Within r²SCAN, EuGe2-type barium disilicide (face: (0 0 1)) is found to have a mean surface energy of the equilibrium shape of 0.50 J/m², a share of the equilibrium shape on its main form of face of 27 %, a flatness of the equilibrium shape of 1, an elongation of the equilibrium shape of 1.39, a sphericity of the equilibrium shape of 0.93 and a formation energy of a 5 nm particle of -0.321 eV per atom.